DFT results

Compound, Symmetry, Functional, Remark, Result
CsNaO, P4/nmm, HSE06 hybrid DFT, -, cell volume 134.5 Å³; number of formula units Z 2
SnSiS2Se2, P1, r2SCAN+D3(BJ), -, unit-cell volume 133.3 Å³; number of formula units Z 1; volume per atom 22.22 Å³
HgCN2, R-3m, DFT (PBEsol), -, "unit cell volume (hexagonal axes, Z = 3) 166.9 Å³"
Nb2FeNiS2, Pm, DFT (PBE), doubtful, volume of the conventional unit cell 89.01 Å³; number of formula units Z 1
NiNb2O6, Pbcn, DFT (PBEsol), -, unit-cell volume (36 atoms) 392.4 Å³
Y2MgRu5Si2, P4/mbm, r2SCAN meta-GGA, -, conventional cell volume 324.8 Å³; number of formula units Z 2
ScPtAgIn, F-43m, DFT-LDA, -, volume of the conventional unit cell 275.8 Å³; number of formula units Z 4
La2Pd4CuGa3, P-4m2, r2SCAN meta-GGA, -, volume of the conventional unit cell 193.1 Å³; number of formula units Z 1; volume per atom 19.31 Å³
CaMg2CrN4, Pmn21, r2SCAN meta-GGA, -, volume of the unit cell 208.6 Å³; number of atoms in the cell 16
Hf2CO, R-3m, MACE-MPA-0 (machine-learned potential), -, unit cell volume (hexagonal axes) 146.3 Å³; number of formula units Z 3
CdC2N2S2, C2/c, PET-OMAD-S (machine-learned potential), -, unit cell volume (Z = 4) 526.2 Å³
WNi3Zn2, P4/mmm, DFT (PBEsol), -, cell volume (6 atoms) 71.89 Å³; volume per atom 11.98 Å³
Rb4SeTe, R-3m, DFT-LDA, -, volume of the conventional unit cell (hexagonal axes) 776.5 Å³; number of atoms in the cell 18
Hf4C3Br2, P-3m1, r2SCAN+rVV10, -, conventional cell volume 145.8 Å³; number of atoms in the cell 9
dolomite (CaMgC2O6), -, MACE-MPA-0 (machine-learned potential), -, volume of the conventional unit cell (hexagonal axes) 330.8 Å³; number of atoms in the cell 30
NbMo2N3, P63/mmc, r2SCAN meta-GGA, -, unit cell volume (Z = 2) 123.2 Å³